| crystal | symmetry | method | result |
|---|---|---|---|
| Ba3Ag4Sn2 | C2/m | r²SCAN | interband contribution to ε_2 at 0.5 eV 67; interband contribution to ε_2 at 0.75 eV 35; interband contribution to ε_2 at 1 eV 19; interband contribution to ε_2 at 1.25 eV 15; interband contribution to ε_2 at 1.5 eV 24; interband contribution to ε_2 at 2 eV 11 |
| Ca2CuAl2 | Immm | r²SCAN | interband contribution to ε_2 at 3 eV 6.0; interband contribution to ε_2 at 5 eV 5.3 |
| La2Ir3Sn | R-3m | r²SCAN | interband contribution to ε_2 at 3 eV 15; interband contribution to ε_2 at 5 eV 9.2 |
| Mg5PdIn6 | Immm | r²SCAN | interband contribution to ε_2 at 3 eV 8.4; interband contribution to ε_2 at 5 eV 2.3 |
| Mg5Ga4 | C2/m | r²SCAN | interband contribution to ε_2 at 3 eV 13; interband contribution to ε_2 at 5 eV 2.8 |
| YRu | P6_3/mmc | r²SCAN | interband contribution to ε_2 at 3 eV 19; interband contribution to ε_2 at 5 eV 6.9 |
| EuNbO3 | Imma | r²SCAN | interband contribution to ε_2 at 3 eV 0.90; interband contribution to ε_2 at 5 eV 1.3 |
| Y2ScIn | Imm2 | r²SCAN | interband contribution to ε_2 at 3 eV 11; interband contribution to ε_2 at 5 eV 6.1 |
| Heusler Co2TaAl | - | r²SCAN | interband contribution to ε_2 at 3 eV 31; interband contribution to ε_2 at 5 eV 12 |
| Pd3AuSn2 | Pmc2_1 | r²SCAN | interband contribution to ε_2 at 3 eV 9.4; interband contribution to ε_2 at 5 eV 7.6 |
| La3RhPd2Sn3 | P-62m | r²SCAN | interband contribution to ε_2 at 0.5 eV 17; interband contribution to ε_2 at 0.75 eV 12; interband contribution to ε_2 at 1 eV 26; interband contribution to ε_2 at 1.25 eV 20; interband contribution to ε_2 at 1.5 eV 28; interband contribution to ε_2 at 2 eV 19 |
| Nb4C2SbS | P-6m2 | r²SCAN | interband contribution to ε_2 at 3 eV 11; interband contribution to ε_2 at 5 eV 12 |
| LaRh3SiB | Cmcm | r²SCAN | interband contribution to ε_2 at 0.5 eV 18; interband contribution to ε_2 at 0.75 eV 29; interband contribution to ε_2 at 1 eV 23; interband contribution to ε_2 at 1.25 eV 22; interband contribution to ε_2 at 1.5 eV 26; interband contribution to ε_2 at 2 eV 19 |
| Ag4AuO4 | I4/m | r²SCAN | interband contribution to ε_2 at 0.5 eV 4.2; interband contribution to ε_2 at 0.75 eV 4.3; interband contribution to ε_2 at 1 eV 3.1; interband contribution to ε_2 at 1.25 eV 1.2; interband contribution to ε_2 at 1.5 eV 2.1; interband contribution to ε_2 at 2 eV 4.3 |
| La3RhZn | C2/m | r²SCAN | interband contribution to ε_2 at 0.5 eV 75; interband contribution to ε_2 at 0.75 eV 56; interband contribution to ε_2 at 1 eV 45; interband contribution to ε_2 at 1.25 eV 39; interband contribution to ε_2 at 1.5 eV 29; interband contribution to ε_2 at 2 eV 20 |
| SrAgTe2Se4 | I-42m | r2SCAN+rVV10 | interband contribution to ε_2 at 3 eV 3.0; interband contribution to ε_2 at 5 eV 7.8 |
| MgPd3B | Cm | r²SCAN | interband contribution to ε_2 at 0.5 eV 68; interband contribution to ε_2 at 0.75 eV 48; interband contribution to ε_2 at 1 eV 33; interband contribution to ε_2 at 1.25 eV 31; interband contribution to ε_2 at 1.5 eV 22; interband contribution to ε_2 at 2 eV 13 |
| PrAuSn | P6_3mc | r²SCAN | interband contribution to ε_2 at 0.5 eV 3.9; interband contribution to ε_2 at 0.75 eV 22; interband contribution to ε_2 at 1 eV 14; interband contribution to ε_2 at 1.25 eV 16; interband contribution to ε_2 at 1.5 eV 24; interband contribution to ε_2 at 2 eV 37 |
| LaSe2 | I4/mmm | r2SCAN+rVV10 | interband contribution to ε_2 at 3 eV 3.5; interband contribution to ε_2 at 5 eV 9.6 |
| MgAu6Zn6 | P6/mmm | r²SCAN | interband contribution to ε_2 at 3 eV 8.3; interband contribution to ε_2 at 5 eV 4.3 |
| Ba3RhIn | C2/m | r²SCAN | interband contribution to ε_2 at 3 eV 9.8; interband contribution to ε_2 at 5 eV 3.3 |
| LiSrPdP2 | I-4m2 | r²SCAN | interband contribution to ε_2 at 3 eV 6.6; interband contribution to ε_2 at 5 eV 7.0 |
| TiRuPtGa | I-4m2 | r²SCAN | interband contribution to ε_2 at 3 eV 29; interband contribution to ε_2 at 5 eV 8.2 |
| Sr2PdPt4Ga3 | P-4m2 | r²SCAN | interband contribution to ε_2 at 0.5 eV 87; interband contribution to ε_2 at 0.75 eV 58; interband contribution to ε_2 at 1 eV 44; interband contribution to ε_2 at 1.25 eV 33; interband contribution to ε_2 at 1.5 eV 21; interband contribution to ε_2 at 2 eV 15 |
| MgCu2Zn4 | I4/mmm | r²SCAN | interband contribution to ε_2 at 0.5 eV 67; interband contribution to ε_2 at 0.75 eV 40; interband contribution to ε_2 at 1 eV 40; interband contribution to ε_2 at 1.25 eV 36; interband contribution to ε_2 at 1.5 eV 29; interband contribution to ε_2 at 2 eV 19 |
| ZrPd3Au3 | P6_3/m | r²SCAN | interband contribution to ε_2 at 0.5 eV 91; interband contribution to ε_2 at 0.75 eV 67; interband contribution to ε_2 at 1 eV 38; interband contribution to ε_2 at 1.25 eV 31; interband contribution to ε_2 at 1.5 eV 30; interband contribution to ε_2 at 2 eV 24 |
| Pd2PtAu8 | C2/m | r²SCAN | interband contribution to ε_2 at 3 eV 10; interband contribution to ε_2 at 5 eV 5.0 |
| Cu3Ga4 | C2/m | r²SCAN | interband contribution to ε_2 at 3 eV 11; interband contribution to ε_2 at 5 eV 5.7 |
| hexagonal Pd2Ge | P-62m | r²SCAN | interband contribution to ε_2 at 3 eV 12; interband contribution to ε_2 at 5 eV 7.7 |
| SnSb2Te4 | Cmcm | r2SCAN+rVV10 | interband contribution to ε_2 at 0.5 eV 5.3; interband contribution to ε_2 at 0.75 eV 28; interband contribution to ε_2 at 1 eV 46; interband contribution to ε_2 at 1.25 eV 51; interband contribution to ε_2 at 1.5 eV 46; interband contribution to ε_2 at 2 eV 39 |
| Ag5Ga2Sn2 | P-1 | r²SCAN | interband contribution to ε_2 at 0.5 eV 90; interband contribution to ε_2 at 0.75 eV 72; interband contribution to ε_2 at 1 eV 49; interband contribution to ε_2 at 1.25 eV 39; interband contribution to ε_2 at 1.5 eV 34; interband contribution to ε_2 at 2 eV 26 |
| Sc4PNS2 | P2/m | r²SCAN | interband contribution to ε_2 at 0.5 eV 34; interband contribution to ε_2 at 0.75 eV 13; interband contribution to ε_2 at 1 eV 8.6; interband contribution to ε_2 at 1.25 eV 7.5; interband contribution to ε_2 at 1.5 eV 5.3; interband contribution to ε_2 at 2 eV 3.8 |